Simulation summary

| crystal | method | result |
|---|---|---|
| cubic gallium phosphide (100)/orthorhombic indium phosphate (011) | r²SCAN+rVV10 | minimum distance across the interface d$_{min}$ 1.96 angstrom |
| Immm CsS(101) on Pm-3m BaZrO3(110) | r²SCAN+rVV10 | separation work 0.705 J/m²; minimum distance across the interface d$_{min}$ 2.78 angstrom; interfacial dipole -3.02 eV |